First-principles data

chalcopyrite CuGaS<sub>2</sub> (No. 122)
functional: r2SCAN
share of the equilibrium shape on {001}: 0.0 %